Calculated properties

formula & space group & theory & result \\
\hline
Y$_5$P$_4$Se & C2/m, no. 12 & DFT-r2SCAN & volume per atom 23.1 A^3/atom \\
SrTi(PO$_4$)$_2$ & C2/c, no. 15 & DFT-HSE06 & high-frequency relative permittivity 3.12; refractive index (RI) 1.77; Δn 0.090; normal-incidence reflectivity from ε$_∞$ 0.077; electronic dipole polarizability 15.4 Å³ per formula unit \\